With r2SCAN+rVV10, we obtain for InGaP2S8 [P222] a V/N of 27.0 Å3/atom.
With r2SCAN+rVV10, we obtain for the YF3 (010) (β-YF3 structure)/Ni (001) interface (remark: this method failed a lab check: a work of adhesion's change between two substrates) a work of interfacial separation per unit area of 0.62 J m⁻², a work of adhesion (capped at twice the metal surface energy) of 0.62 J m⁻² and a wetting angle θ of 142 °.
With DFT-r2SCAN, we obtain for fergusonite NbSmO4 an rms displacement of Sm along the a axis at 298 K of 0.068 Å, a root-mean-square displacement of samarium atoms along b at 298 K of 0.065 Å, an rms vibrational amplitude of samarium in the c direction at 298 K of 0.070 Å, an rms displacement of Nb along the a axis at 298 K of 0.067 Å, a root-mean-square displacement of niobium atoms along b at 298 K of 0.072 Å and an rms vibrational amplitude of niobium in the c direction at 298 K of 0.061 Å.
Calculations on monoclinic SmLaSiO5 [C2/c, no. 15] with DFT-r2SCAN (remark: 4f moments left out) yield a net magnetic moment μ of 0.00 μB/atom.
With PBEsol, at the ground state's structure, we obtain for rhombohedral Gd3O(CO3)3(OH) [R3, no. 146] a Ce(III) 5d level depth below E_C (est.) of 0.64 eV.
With DFT-HSE06, we obtain for trigonal ordered AlAs0.5Sb0.5 [P3m1, no. 156] (-1.2% biaxial strain in the (10-10) plane) a calculated minimum direct band gap of 0.848 eV.
With r2SCAN+rVV10, we obtain for monoclinic C7H13IO5 [C2, no. 5] a d_NN(H–O) of 0.97 Å, a d_NN(C–H) of 1.08 Å, a C–C nearest-neighbor distance of 1.33 Å, a d_NN(C–O) of 1.41 Å and a d_NN(C–I) of 2.12 Å.
With DFT-r2SCAN, we obtain for TaGe2 in contact with InP (110) an interfacial energy per unit area (γ_int) of 0.94 J m⁻².